formula  space group  system  theory  mean O 1s binding energy with a core hole [eV]  range of the O 1s binding energies over the sites [eV]
Sr3Al2O6  I4/mmm  element: O  r2SCAN, with a core hole  528.92  0.14